Computed values

We ran r2SCAN+rVV10 on Zr6TaIn3C6Bi2 in P-3m1 and found that its conventional cell volume (18 atoms) is 319.1 Å³ and its volume per atom is 17.73 Å³.
We ran DFT-r2SCAN on tetragonal PtNi₂Ga intermetallic in I4̄m2 and found that its conventional cell volume (8 atoms) is 100.1 Å³.